Calculated properties

Compound, Theory, Volume of the conventional unit cell (2 atoms) [Å³]
hexagonal molybdenum phosphide, LAK, 29.54